Q: What does HSEsol give for MgCdZnSe3 (R3m)?
A: The computed lowest direct band-gap energy E_dir is 2.084 eV, the orientationally averaged effective hole mass (harmonic average) is 0.379 m_0, the Hill shear modulus is 19.02 GPa, the E_Hill is 51.32 GPa, the single-crystal elastic constant C11 is 82.45 GPa and the single-crystal elastic constant C12 is 44.56 GPa.

Q: What does r2SCAN give for ScTi2Ni3 (P4/mmm) (remark: metallic, and in good metals electrons carry most of the heat)?
A: The bulk-to-shear modulus ratio is 2.79, the longitudinal wave speed cL is 5.90 km s⁻¹, the transverse wave speed cT is 2.91 km s⁻¹, the average acoustic velocity is 3.27 km s⁻¹, the Debye characteristic temperature is 401 K and the minimum phonon thermal conductivity is 1.1 W/m·K.

Q: What does PET-OMat-S (machine-learned potential) give for La2PtS (R-3m)?
A: The formation energy is -1.58 eV per atom.

Task: estimate the r2SCAN result for Cs4TeHI (I4mm).
Answer: average electron effective mass 0.41 m_0